monoclinic Bi1 Sc1 Te3 (space group P2_1/m) | r²SCAN+rVV10 | formation energy: -0.84 eV/atom
tetragonal Ir1 Ni6 Pt1 (space group P4/mmm) | r2SCAN meta-GGA | density of states at the Fermi level: 1.30 per eV per atom
orthorhombic Al1 Nb1 Zr2 (space group Cmcm) | r2SCAN meta-GGA (remark: metallic, and in good metals electrons carry most of the heat) | bulk-to-shear modulus ratio: 2.83 | speed of sound (longitudinal): 5.23 km s⁻¹ | sound velocity vT (shear mode): 2.56 km s⁻¹ | average speed of sound: 2.88 km s⁻¹ | Debye temperature: 317 K | minimum lattice contribution to the thermal conductivity: 0.79 W/m·K
tetragonal Bi1 Ga2 Pd9 (space group P4/mmm) | r2SCAN meta-GGA | G: 43.0 GPa | Young's modulus of elasticity: 119 GPa | Poisson's ratio: 0.38 | density: 11.7 g/cm3 | bulk modulus of elasticity: 164 GPa | universal elastic anisotropy (AU): 1.2